Y3Pt2 [P-3m1] was studied in r2SCAN, where its Fermi-level density of states g(EF) in the presence of SOC equals 0.48 per eV per atom and its cohesive energy including spin-orbit coupling equals 5.61 eV atom⁻¹.
Within r2SCAN+rVV10, La4RhIrSe2 [P2/m] is found to have a Fermi-level density of states g(EF) in the presence of SOC of 0.64 per eV per atom.
Within r2SCAN, Hf4Fe3Al16 [P4/mmm] is found to have a Fermi-level density of states g(EF) in the presence of SOC of 0.29 per eV per atom and a cohesive energy including spin-orbit coupling of 4.45 eV atom⁻¹.
Within r2SCAN, W2RuIr [Pmma] is found to have a Fermi-level density of states g(EF) in the presence of SOC of 0.72 per eV per atom and a cohesive energy including spin-orbit coupling of 7.03 eV atom⁻¹.
Y3Ir2Si2 [Cmcm] was studied in r2SCAN, where its Fermi-level density of states g(EF) in the presence of SOC equals 0.45 per eV per atom and its cohesive energy including spin-orbit coupling equals 5.97 eV atom⁻¹.
TiNb6Pt [Amm2] was studied in r2SCAN, where its Fermi-level density of states g(EF) in the presence of SOC equals 0.95 per eV per atom and its cohesive energy including spin-orbit coupling equals 6.23 eV atom⁻¹.
Mg17Al11Sn [Cm] was studied in r2SCAN, where its Fermi-level density of states g(EF) in the presence of SOC equals 0.31 per eV per atom.
MnTi2Te4 [C2/m] was studied in r2SCAN, where its Fermi-level density of states g(EF) in the presence of SOC equals 0.21 per eV per atom.
Within r2SCAN, Ti5Sn2Sb [Pbam] is found to have a Fermi-level density of states g(EF) in the presence of SOC of 0.62 per eV per atom.
Th6OsCl15 [Im-3m] was studied in r2SCAN+rVV10, where its Fermi-level density of states g(EF) in the presence of SOC equals 0.33 per eV per atom.
Pd5PtAs [P4/mmm] was studied in r2SCAN, where its Fermi-level density of states g(EF) in the presence of SOC equals 0.61 per eV per atom.
Within r2SCAN+rVV10, Sr2AgSb2 [C2/m] is found to have a Fermi-level density of states g(EF) in the presence of SOC of 0.04 per eV per atom.
Within r2SCAN, YPd15Bi4 [P4/mmm] is found to have a Fermi-level density of states g(EF) in the presence of SOC of 0.61 per eV per atom.
Mg4Pd2Sn3 [C2/m] was studied in r2SCAN, where its Fermi-level density of states g(EF) in the presence of SOC equals 0.35 per eV per atom.
Within r2SCAN, Ir4CuB3 [Pmmm] is found to have a Fermi-level density of states g(EF) in the presence of SOC of 0.32 per eV per atom and a cohesive energy including spin-orbit coupling of 6.21 eV atom⁻¹.
Within r2SCAN, YPb2 [Cmcm] is found to have a Fermi-level density of states g(EF) in the presence of SOC of 0.55 per eV per atom.
Within r2SCAN, AgTaS3 [Cmcm] is found to have a Fermi-level density of states g(EF) in the presence of SOC of 0.011 per eV per atom.
Within r2SCAN+rVV10, Rb2CuTe2 [C2/m] is found to have a Fermi-level density of states g(EF) in the presence of SOC of 0.33 per eV per atom.
HfPt6In [P4/mmm] was studied in r2SCAN, where its Fermi-level density of states g(EF) in the presence of SOC equals 0.50 per eV per atom.
BaIrGe2 [Cmcm] was studied in r2SCAN, where its Fermi-level density of states g(EF) in the presence of SOC equals 0.41 per eV per atom.
Within r2SCAN, HfTaW14 [Cmmm] is found to have a Fermi-level density of states g(EF) in the presence of SOC of 0.35 per eV per atom and a cohesive energy including spin-orbit coupling of 7.51 eV atom⁻¹.
Y5Hf [Cmmm] was studied in r2SCAN, where its Fermi-level density of states g(EF) in the presence of SOC equals 1.20 per eV per atom and its cohesive energy including spin-orbit coupling equals 4.24 eV atom⁻¹.
Within r2SCAN, Sr2Au6Zn3 [R-3c] is found to have a Fermi-level density of states g(EF) in the presence of SOC of 0.35 per eV per atom.
Within r2SCAN+rVV10, Pd2SbTe2 [P63/mmc] is found to have a Fermi-level density of states g(EF) in the presence of SOC of 0.43 per eV per atom.
Within r2SCAN+rVV10, Ba2AuZnN [P21/m] is found to have a Fermi-level density of states g(EF) in the presence of SOC of 0.56 per eV per atom.
BaIrPd2In4 [R-3m] was studied in r2SCAN, where its Fermi-level density of states g(EF) in the presence of SOC equals 0.42 per eV per atom.
Within r2SCAN+rVV10, Sc2BiSb [R-3m] is found to have a Fermi-level density of states g(EF) in the presence of SOC of 0.17 per eV per atom.
Within r2SCAN+rVV10, BaSrBiF2 [I4mm] is found to have a Fermi-level density of states g(EF) in the presence of SOC of 0.16 per eV per atom.
Within r2SCAN, Ca6Ag5Sb [Immm] is found to have a Fermi-level density of states g(EF) in the presence of SOC of 0.45 per eV per atom.
Within r2SCAN+rVV10, LaAgBiSb [P4/nmm] is found to have a Fermi-level density of states g(EF) in the presence of SOC of 0.19 per eV per atom.
Within r2SCAN, Dy2Pt7In16 [Cmmm] is found to have a Fermi-level density of states g(EF) in the presence of SOC of 0.39 per eV per atom.
Pd4Pt2Bi [C2/m] was studied in r2SCAN, where its Fermi-level density of states g(EF) in the presence of SOC equals 0.87 per eV per atom.